Computed values

r²SCAN run on Sr6PdAu5 [Cmmm] finished: L* (CIELAB colour) = 73, a* (CIELAB colour) = -2, color parameter b* = 5, C*_ab = 6
r²SCAN run on La3CuO [Pnma] finished: L* (CIELAB colour) = 84, a* (CIELAB colour) = -4, color parameter b* = 13, C*_ab = 13
r²SCAN run on TaMnP [P-62m] finished: L* (CIELAB colour) = 79, a* (CIELAB colour) = 0.00, color parameter b* = 2, C*_ab = 3
r²SCAN run on HfZr5C4 [C2/m] finished: L* (CIELAB colour) = 70, a* (CIELAB colour) = 5, color parameter b* = 2, C*_ab = 6
r²SCAN run on Ti8C3ON4 [R-3m] finished: L* (CIELAB colour) = 65, a* (CIELAB colour) = 9, color parameter b* = 6, C*_ab = 11
r²SCAN run on FeCoNiGa [F-43m] finished: L* (CIELAB colour) = 77, a* (CIELAB colour) = 4, color parameter b* = -9, C*_ab = 10
r²SCAN run on La4PdZn [F-43m] finished: L* (CIELAB colour) = 86, a* (CIELAB colour) = -2, color parameter b* = 8, C*_ab = 8
r²SCAN run on HfNbAl4 [F-43m] finished: L* (CIELAB colour) = 78, a* (CIELAB colour) = 0.00, color parameter b* = 1, C*_ab = 1
r²SCAN run on La2ScIr4As3 [P-4m2] finished: L* (CIELAB colour) = 72, a* (CIELAB colour) = 4, color parameter b* = -5, C*_ab = 6
r²SCAN run on LaScPt2 [Amm2] finished: L* (CIELAB colour) = 73, a* (CIELAB colour) = -2, color parameter b* = 2, C*_ab = 3
r2SCAN+U run on Mg3Fe3O8 [R-3m] finished: L* (CIELAB colour) = 42, a* (CIELAB colour) = -4, color parameter b* = -10, C*_ab = 11
r²SCAN run on LaRhH2 [P4/mmm] finished: L* (CIELAB colour) = 69, a* (CIELAB colour) = 2, color parameter b* = 3, C*_ab = 4